Calculated properties

- hexagonal diamond Si, -3% biaxial strain parallel to (10-10): B3LYP (remark: doubtful: the step to a band edge, which was taken from another method's bands, may not hold here) calculated smallest direct gap 1.844 eV; vs experiment: unstrained Si (diamond, Fd-3m): smallest direct gap = 3.4 eV (approximate)
- Ag5PTe2Se4 in No. 38: r2SCAN+rVV10 permittivity at 633 nm (ε1) 10, permittivity at 633 nm (ε2) 9.3
- PdHg2F4 in No. 71: HSE calculated least direct gap 2.98 eV, calculated band gap with spin-orbit coupling 2.90 eV, calculated least direct gap with spin-orbit coupling 2.98 eV
- ZnAgPSe4 in No. 82: r2SCAN+rVV10 bulk modulus 36 GPa
- Pb2AlZr5 in No. 140, neutral vacancy on the Al sublattice, Al-rich limit: r²SCAN defect formation energy 3.69 eV
- AgHgSiF7 in I212121, (001) surface: r²SCAN surface ionization energy 7.84 eV
- PaCs2SeI5 in No. 107: r2SCAN+rVV10 bulk over shear modulus 2.05, longitudinal sound speed 2.11 km/s, transverse sound speed 1.15 km/s, mean sound speed 1.28 km/s, Debye temperature 108 K, minimum lattice thermal conductivity 0.20 W/(m K)
- VLa6N in No. 63: r²SCAN net moment 0.00 μB/atom
- LaIr2Ga2 in P4/nmm, (100) surface, 8.5 Å film: r²SCAN surface energy 1.47 J/m2
- CuPt4Y2As3 in No. 115: r²SCAN mean interband ε2 from 800 to 2500 nm 30
- Pt2Ca3Ge4 in No. 12: r²SCAN resistivity times mean free path along worst axis 36.0 ×10⁻¹⁶ Ω m²
- Cu2RhBa (11-20) in No. 160, thickness t = 8.6 Å: r²SCAN calculated band gap 0.00 eV
- VGaInF6 in No. 149: r2SCAN+U and HSE06 (remark: signs depend on the cell's orientation) piezoelectric strain coefficient (d14) -2.5 pC/N, piezoelectric strain coefficient (d22) -1.4 pC/N
- SnY2CaN in No. 123: r²SCAN shear modulus 62.9 GPa, Young's modulus 151 GPa, Poisson ratio 0.20, density 5.24 g/cm³, hydrostatic bulk modulus 83.0 GPa, universal anisotropy index 0.05
- R-3m Sb(0001) contact on Fd-3m Si(111): r2SCAN+rVV10 with HSE06 band edges (remark: this method failed a lab check: a barrier's change between two metals on one substrate) electron barrier 0.63 eV, hole barrier 0.48 eV; vs experiment: Sb on Si: Schottky barrier for electrons = 0.3 eV (100 to 200 K, n-type, polycrystalline contact, (111) and (100) faces, C-V), Schottky barrier for holes = 0.19 eV (single crystal, (100) face, p-type Si, Sb thickness in monolayer regime, synchrotron core-level spectroscopy)
- CuKSe in No. 194: r²SCAN field gradient Vzz (K) -1.64 ×10²¹ V/m², field gradient's asymmetry (K) 0.00, quadrupole coupling size (K) 2.39 MHz, highest NQR line (K) 1.20 MHz, field gradient Vzz (Cu) 11.6 ×10²¹ V/m², field gradient's asymmetry (Cu) 0.00